Calculated properties

Ba<sub>2</sub>PbMnO<sub>6</sub> (P-3m1, #164), two-up, one-down spin sequence | SCAN0 (remark: doubtful) | energy relative to the parallel start: -7.499 meV per Mn atom